C2H8Mn2N2Se2 (Pbca); r2SCAN+rVV10 shifted to the HSE06 gap; direct absorption onset at α = 1 μm⁻¹ 4.01 eV; calculated absorption threshold measured from the band-gap energy 0.20 eV; direct absorption onset at α = 10 μm⁻¹ 4.35 eV; α at 589 nm (direct transitions only) 0.00 per μm; limiting efficiency of a 0.5-micrometre-thick solar cell based on the direct absorption spectrum 0.0 %
In2BiRbBr6 (No. 146); r2SCAN+rVV10 shifted to the HSE06 gap; direct absorption onset at α = 1 μm⁻¹ 3.19 eV; calculated absorption threshold measured from the band-gap energy 0.05 eV; direct absorption onset at α = 10 μm⁻¹ 3.64 eV; α at 589 nm (direct transitions only) 0.00 per μm; limiting efficiency of a 0.5-micrometre-thick solar cell based on the direct absorption spectrum 2.7 %
Ag3ScAs2O8 (No. 12); r2SCAN shifted to the HSE06 gap; direct absorption onset at α = 1 μm⁻¹ 3.60 eV; calculated absorption threshold measured from the band-gap energy 0.96 eV; direct absorption onset at α = 10 μm⁻¹ 4.68 eV; α at 589 nm (direct transitions only) 0.00 per μm; limiting efficiency of a 0.5-micrometre-thick solar cell based on the direct absorption spectrum 1.7 %
ZnGeO3 (No. 38); r2SCAN shifted to the HSE06 gap; direct absorption onset at α = 1 μm⁻¹ 4.36 eV; calculated absorption threshold measured from the band-gap energy 1.01 eV; direct absorption onset at α = 10 μm⁻¹ 5.36 eV; α at 589 nm (direct transitions only) 0.00 per μm; limiting efficiency of a 0.5-micrometre-thick solar cell based on the direct absorption spectrum 0.2 %
FrP2IO8 (C2/m); r2SCAN shifted to the HSE06 gap; direct absorption onset at α = 1 μm⁻¹ 3.91 eV; calculated absorption threshold measured from the band-gap energy 0.28 eV; direct absorption onset at α = 10 μm⁻¹ 4.04 eV; α at 589 nm (direct transitions only) 0.00 per μm; limiting efficiency of a 0.5-micrometre-thick solar cell based on the direct absorption spectrum 0.1 %
PaScMnO6 (No. 149); r2SCAN+U shifted to the HSE06 gap; direct absorption onset at α = 1 μm⁻¹ 3.79 eV; calculated absorption threshold measured from the band-gap energy 0.17 eV; direct absorption onset at α = 10 μm⁻¹ 3.93 eV; α at 589 nm (direct transitions only) 0.00 per μm; limiting efficiency of a 0.5-micrometre-thick solar cell based on the direct absorption spectrum 0.3 %
Ga4MnHgS8 (No. 81); r2SCAN shifted to the HSE06 gap; direct absorption onset at α = 1 μm⁻¹ 3.08 eV; calculated absorption threshold measured from the band-gap energy 0.14 eV; direct absorption onset at α = 10 μm⁻¹ 3.75 eV; α at 589 nm (direct transitions only) 0.00 per μm; limiting efficiency of a 0.5-micrometre-thick solar cell based on the direct absorption spectrum 3.9 %
NaZnAlF6 (P-31c); r2SCAN shifted to the HSE06 gap; direct absorption onset at α = 1 μm⁻¹ 9.20 eV; calculated absorption threshold measured from the band-gap energy 0.98 eV; direct absorption onset at α = 10 μm⁻¹ 9.61 eV; α at 589 nm (direct transitions only) 0.00 per μm; limiting efficiency of a 0.5-micrometre-thick solar cell based on the direct absorption spectrum 0.0 %
RhTlF4 (No. 15); r2SCAN shifted to the HSE06 gap; direct absorption onset at α = 1 μm⁻¹ 2.77 eV; calculated absorption threshold measured from the band-gap energy 0.15 eV; direct absorption onset at α = 10 μm⁻¹ 3.38 eV; α at 589 nm (direct transitions only) 0.00 per μm; limiting efficiency of a 0.5-micrometre-thick solar cell based on the direct absorption spectrum 7.0 %
AlSc3Na4O8 (No. 166); r2SCAN shifted to the HSE06 gap; direct absorption onset at α = 1 μm⁻¹ 5.92 eV; calculated absorption threshold measured from the band-gap energy 0.32 eV; direct absorption onset at α = 10 μm⁻¹ 6.43 eV; α at 589 nm (direct transitions only) 0.00 per μm; limiting efficiency of a 0.5-micrometre-thick solar cell based on the direct absorption spectrum 0.0 %
K2FeC2O6 (No. 12); r2SCAN+U shifted to the HSE06 gap; direct absorption onset at α = 1 μm⁻¹ 5.13 eV; calculated absorption threshold measured from the band-gap energy 1.23 eV; direct absorption onset at α = 10 μm⁻¹ 5.48 eV; α at 589 nm (direct transitions only) 0.00 per μm; limiting efficiency of a 0.5-micrometre-thick solar cell based on the direct absorption spectrum 0.0 %
Ni7Te6O18Cl2 (No. 148); r2SCAN+U shifted to the HSE06 gap; direct absorption onset at α = 1 μm⁻¹ 4.45 eV; calculated absorption threshold measured from the band-gap energy 0.13 eV; direct absorption onset at α = 10 μm⁻¹ 4.98 eV; α at 589 nm (direct transitions only) 0.00 per μm; limiting efficiency of a 0.5-micrometre-thick solar cell based on the direct absorption spectrum 0.0 %